[DFT (r2SCAN)] LaPd4Al8 in I4/mmm: spectral extent of optical hyperbolicity = 0.00 eV, avg. Im ε_inter for λ from 800 to 2500 nm = 33
[DFT (r2SCAN)] La₃(TeO₆)(BO₃) in P6₃, hexagonal: La c-axis RMS displacement at 298 K = 0.069 Å, rms thermal displacement of La atoms normal to the c axis at 298 K = 0.072 Å, B c-axis RMS displacement at 298 K = 0.077 Å, rms thermal displacement of B atoms normal to the c axis at 298 K = 0.076 Å, Te c-axis RMS displacement at 298 K = 0.061 Å, rms thermal displacement of Te atoms normal to the c axis at 298 K = 0.063 Å